Al2InW in I4/mmm, tetragonal; OFR2; volume per atom 16 Å3/atom
Fr2U3S8 in C2/m; r²SCAN+rVV10; EFG tensor eigenvalue V_zz for Fr -20.3 ×10²¹ V/m²; electric field gradient asymmetry η at the francium nucleus 0.25
CoZr2 in Pnma, orthorhombic; r2SCAN; imaginary part of the interband dielectric function at 3 eV 22; imaginary part of the interband dielectric function at 5 eV 9.9
Cr4FeNaS8 in Cm, monoclinic; r2SCAN; formation energy -1.0 eV atom⁻¹
GeMn5Si2 in Amm2, orthorhombic; r2SCAN; density 6.41 g/cc; decomposition energy (negative if stable) 9 meV atom⁻¹; atomisation energy per atom 3.98 eV atom⁻¹; density of states at the Fermi level 0.33 per eV per atom
AsMnNi in P-62m, hexagonal; r2SCAN; Ni quadrupolar coupling constant C_Q (absolute value) 5.57 MHz; highest Ni NQR frequency 2.79 MHz
Ag2GeS2Se2Sr in C2, monoclinic; r2SCAN; elastic constant C11 68.0 GPa; elastic constant C12 29.2 GPa; elastic constant C13 37.2 GPa; elastic constant C22 52.8 GPa; elastic constant C23 31.9 GPa; elastic constant C33 76.3 GPa
gallium(III) antimonide (GaSb), P_i migration, 1- charge state; r2SCAN (remark: The final single points moved r2SCAN's barrier by +0.25 eV, so it depends on the k-points, or on which electronic state a run finds); migration energy barrier for 3D percolation 0.79 eV
Ga2HgSe2 in R-3m, rhombohedral, (0001)-oriented surface, outermost layer a half-occupied layer of Hg, subsurface Se, from the bulk band edges; r²SCAN+rVV10; valence band maximum below the vacuum level 5.6 eV
Br2F4HfRb2 in I4/mmm, tetragonal; r²SCAN+rVV10; EFG tensor eigenvalue V_zz for F -2.08 ×10²¹ V/m²; electric field gradient asymmetry η at the fluorine nucleus 0.88
CuSiV2 in P4/mmm, tetragonal; AM05; density of states within about 0.2 eV of the Fermi energy 0.558 states/eV per atom
I4/mmm In(101) on Pm-3m SrTiO3(100); r²SCAN+rVV10; d_min (film–substrate) 2.34 Å; interface dipole potential 2.34 eV
CdTa3 in C2/m, monoclinic; r2SCAN; volume per atom 19 Å3/atom
As2MnTi in P-3m1, trigonal; r²SCAN + spin-orbit coupling; titanium orbital moment m_orb for S ∥ c -0.010 μB; arsenic orbital moment m_orb for S ∥ c 0.002 μB; orbital moment μ_L of Ti for spins parallel to the a axis -0.005 μB; orbital moment μ_L of As for spins parallel to the a axis 0.002 μB
Bi5Se5S2 in C2/m; r²SCAN+rVV10; L* 76; CIELAB a* -2; b* -6; metric chroma C*_ab 6
Ba2SiTe4 in P21/m, monoclinic; HSE06; magnetic moment per atom 0.0 μB per atom